Computed values

Crystal & Symmetry & Method & Remark & Atomic volume [Å3/atom] \\
\hline
CoFeNi$_4$Pt$_4$ & P4mm & EAM (force field) & doubtful: it relaxed to a cell whose proportions differ from the given one's by over 8% & 12.2 \\